First-principles data

| Compound | Symmetry | Case | Method | Remark | Result |
|---|---|---|---|---|---|
| Ti6Sn2N | Fm-3m | - | r²SCAN | - | enthalpy of formation -0.7 eV atom⁻¹ |
| Ba3In3Ga8 | Immm | - | r²SCAN | - | enthalpy of formation -0.4 eV atom⁻¹ |
| Y2VTe5 | C2/m | - | r2SCAN+rVV10 | - | calculated energy band gap 0.7 eV |
| chalcopyrite cadmium tin phosphide | I-42d | (103) surface, top layer a half-occupied layer of P, then Sn, P and Cd | r2SCAN+rVV10 | - | P surface-atom displacement along the outward normal, referenced to the slab center -0.42 Å |
| Re9C | P-6m2 | - | r²SCAN | - | net magnetization 0.0 μB per atom |
| Ba2CaSeO6 | Fm-3m | - | r²SCAN | - | shear modulus 75.1 GPa; elastic modulus 187 GPa; Poisson's ratio (μ) 0.25; calculated density 5.89 g/cm^3; bulk modulus 123 GPa; universal anisotropic index 0.00 |
| Be3CdS2Se2 | R3m | lattice fixed to that of Be3ZnS2Se2 | HSE | - | calculated lowest direct bandgap 2.623 eV |
| potassium tetrabromoaluminate | Pnna | temperature: 300 K | r2SCAN+rVV10 | - | wavenumber below which vibrational modes carry 50% of the heat current 23 1/cm; wavenumber below which vibrational modes carry 90% of the heat current 130 1/cm |
| Zn4Se3S | R3m | F on the S site (FS), at the allowed chemical potentials that minimize its formation energy | r2SCAN with HSE06 band edges | - | E_form (E_F at midgap) 1.07 eV |
| Co(H3PO4)2(H2PO4)2 | P-1 | - | r2SCAN+U+rVV10 | - | volume 9 Å³/atom |
| TlAg5F6 | C2/m | - | r²SCAN | - | CBM effective mass 0.53 m₀ |
| Sc2GeS4 | Pnma | - | r2SCAN shifted to the HSE06 gap | - | calculated absorption threshold measured from the band-gap energy 0.41 eV; threshold energy for direct absorption of 10 per micrometer 3.11 eV; direct contribution to the absorption coefficient at 589 nm 0.079 per μm; ideal solar conversion efficiency of a 0.5 micron thick PV cell without phonon-assisted absorption 12.9 % |
| BaSbO(BO3) | Pnma | holes | HSE06+SOC | - | 900 K Seebeck coefficient when doped to 1e+18 carriers per cubic centimeter 805 μV/K; 900 K Seebeck coefficient when doped to 1e+19 carriers per cubic centimeter 607 μV/K; 900 K Seebeck coefficient when doped to 1e+20 carriers per cubic centimeter 408 μV/K; 900 K Seebeck coefficient when doped to 1e+21 carriers per cubic centimeter 206 μV/K |
| Sc3MgHf2 | P4/mmm | - | r²SCAN | - | shear modulus 36.5 GPa; elastic modulus 92.0 GPa; Poisson's ratio (μ) 0.26; calculated density 6.10 g/cm^3; bulk modulus 64.2 GPa; universal anisotropic index 1.1 |
| CaZnCdSO6 | R3 | - | DFT-LDA | - | CBM effective mass 0.34 m₀ |
| K5PoO6 | C2/m | - | r²SCAN | - | magnitude of the spin contribution to the oxygen magnetic moment in the presence of SOC 0.16 Bohr magnetons; net spin moment with SOC 1.00 μB per formula unit |
| InRhPdZn | F-43m | lattice fixed to that of CdRhPdZn | HSE | - | frequency of the lowest Γ-point optical mode (negative values denote imaginary frequencies) 140.2 1/cm |
| MgSnTe2 | R-3m | - | r2SCAN+SOC | The undoped crystal's own electrons and holes change the coefficient by 10 μV/K or more up to 10¹⁹ per cm³ at 300 K, up to 10²⁰ at 600 K and up to 10²⁰ at 900 K, and the second set's often at heavier doping and lower temperature too. Those values, of which some even have their sign reversed, hang on the overlap, and on giving electrons and holes the same relaxation time. r2SCAN can close a real gap. HSE06 gives these bands no gap | undoped thermopower at 300 K with ∇T along a -59 μV/K; undoped thermopower at 600 K with ∇T along a -81 μV/K; undoped thermopower at 900 K with ∇T along a -85 μV/K; intrinsic c-axis thermopower at 300 K -70 μV/K; intrinsic c-axis thermopower at 600 K -114 μV/K; intrinsic c-axis thermopower at 900 K -136 μV/K |
| amorphous Zr59Y21Ti20 oxide | - | - | r2SCAN+rVV10 | a learned potential made the glass | harmonic heat capacity at 500 K 0.576 J/g·K; harmonic heat capacity at 600 K 0.594 J/g·K |
| InGaN2 (100) [wurtzite (11-20)]/c-BN (100) heterojunction | - | - | r2SCAN+rVV10 with HSE06 band edges | - | hole barrier from InGaN2 into BN -0.353 eV; electron barrier from BN into InGaN2 -4.55 eV |
| Ga3B2P3Sb2 | R3m | (0001) plane strained biaxially by -0.5% | r²SCAN | - | unit-cell parameter a 3.774 Å; c 47.25 Å; calculated density 4.849 g/cm^3; average nearest-neighbor distance 2.251 Å; minimum first-shell coordination distance d_min of B 1.969 Å; maximum distance from B to its first-shell neighbors 2.277 Å |
| Y2RuGe2 | C2/m | - | r²SCAN | - | calculated energy band gap 0.0 eV |
| TlMgF3 | Pm-3m | - | r²SCAN | - | electron DOS effective mass 1.0 m₀; effective density of states in the conduction band at 300 K 2.6e+19 cm⁻³; energy separation between the two lowest conduction bands 3.71 eV; hole eff. mass 1.7 m₀; valence-band density-of-states effective mass 8.1 m₀; VB effective density of states at 300 K 5.8e+20 cm⁻³ |
| Ca2MnSbO6 | C2/m | neutral O vacancy (3-fold site), 40-atom cell | PBEsol+DMFT | not the ground state | largest persistent d-electron local moment in the paramagnet 3.909 Bohr magnetons; max. d-shell μ_inst 3.995 Bohr magnetons |
| barium zinc pyrophosphate | P-1 | - | r²SCAN | without LO-TO splitting | highest phonon wavenumber at q = 0 (without LO–TO splitting) 1220 1/cm |
| LaCuIn5 | P4/mmm | - | r²SCAN | - | modulus of the copper nuclear quadrupole coupling e²Qq/h 2.93 MHz; highest Cu NQR frequency 1.47 MHz |
| indium gallium zinc oxide | Cmcm | - | r²SCAN | - | Ga 4s orbital occupancy per atom 0.5; DOS-weighted average of E − E_VBM over occupied Ga 4s states -5.80 eV; Ga 4p orbital occupancy per atom 0.8; DOS-weighted average of E − E_VBM over occupied Ga 4p states -3.70 eV; O 2p orbital occupancy per atom 5.0; DOS-weighted average of E − E_VBM over occupied O 2p states -2.64 eV |
| KNa2GdBr6 | R3 | - | r2SCAN+rVV10 | - | modulus of the gadolinium nuclear quadrupole coupling e²Qq/h 16.9 MHz; highest Gd NQR frequency 8.43 MHz |
| Bi13O20 | I23 | - | r2SCAN and HSE06 | - | static k value 59 |
| MnRhCl6 | C2 | 120° spiral spin structure | rev-vdW-DF2 | - | net magnetization 0.0 μB per atom |
| LaMg2CuAu4 | R-3m | - | r²SCAN | - | unscreened Drude plasma energy 4.95 eV; lowest of the three principal unscreened plasma energies 3.65 eV; energy of the lowest-lying plasmon 10.01 eV; plasmonic quality factor −ε_1/ε_2 at 633 nm 0.99; total solar absorptance of an opaque surface 32 %; visible light transmission (VLT) through a 10 nm film 28 % |
| CaPdZn2 | Pnma | - | r²SCAN | - | Fermi-level density of states 0.46 per eV per atom |